DFT (PBEsol) run on half-Heusler ZnLiAs finished: harmonic mean of the directional hole effective masses = 0.114 m0